Calculated properties

We ran r2SCAN on monoclinic K<sub>2</sub>O<sub>5</sub>Te<sub>2</sub> (No. 14) and found that its highest LO frequency of the IR-active modes is 787 1/cm. When monoclinic BaBi<sub>2</sub>Ga<sub>2</sub>O<sub>7</sub> (No. 5) is calculated with r2SCAN, the highest LO frequency of the IR-active modes is 774 1/cm. We ran r2SCAN and r2SCAN+rVV10 on GaSiSe (R-3m) and found that its highest LO frequency of the IR-active modes is 346 1/cm. We ran r2SCAN and r2SCAN+rVV10 on orthorhombic Cl<sub>9</sub>Cs<sub>5</sub>Nb<sub>2</sub>S<sub>4</sub> (No. 71) and found that its highest LO frequency of the IR-active modes is 592 1/cm. When tungstenite (S<sub>2</sub>W) (No. 194) is calculated with r2SCAN and r2SCAN+rVV10, the highest LO frequency of the IR-active modes is 439 1/cm. We ran r2SCAN+U and HSE06 on V4Mo2O13 (P1) and found that its highest LO frequency of the IR-active modes is 978 1/cm. We ran r2SCAN+U and HSE06 on V2Si4O11 (P-1) and found that its highest LO frequency of the IR-active modes is 1282 1/cm. When tetragonal H<sub>4</sub>K<sub>2</sub>Pd (No. 139) is calculated with r2SCAN, the highest LO frequency of the IR-active modes is 1606 1/cm. We ran r2SCAN and HSE06 on perovskite CaO<sub>3</sub>Tc and found that its highest LO frequency of the IR-active modes is 771 1/cm. When chalcopyrite As<sub>2</sub>CdSi is calculated with r2SCAN, the highest LO frequency of the IR-active modes is 399 1/cm. When LiHC2O2 (P-1) is calculated with r2SCAN, the highest LO frequency of the IR-active modes is 3177 1/cm. We ran r2SCAN+U and HSE06 on monoclinic CoCuO<sub>6</sub>Te (No. 7) and found that its highest LO frequency of the IR-active modes is 759 1/cm.